Compound & Space group & Method & Remark & Formation energy per atom [eV/atom] \\
\hline
ScIn2AlN4 & R-3m & LDA & - & -0.89 \\
HfZr2Ta2O11 & Pnna & r²SCAN & - & -3.44 \\
CaOsN3 & Cmcm & r²SCAN & doubtful & -0.17 \\
Y5Co2Ag & I4/mcm & r²SCAN & - & -0.10 \\
Bi3SbS6 & P21/m & r²SCAN+rVV10 & - & -0.39 \\
CaNi2(O2)(PO4)2 & C2/m & r²SCAN+U & - & -2.02 \\
BaLa2O4 & Fd-3m & r²SCAN & - & -3.42 \\
ordered Hg0.5Cd0.5S0.5Se0.5 & P63mc & PBEsol & - & -0.39 \\
Ca3Ce2ThP6 & C2/m & r²SCAN+rVV10 & - & -1.55 \\
Au4B & R-3m & MS-B86bl & doubtful: it includes the strain energy of another functional's geometry & 0.25 \\
YAcO3 & Pnma & PBE0 & - & -3.60 \\
Sc8Sb2TeSeI8 & P2/m & r²SCAN & - & -1.36 \\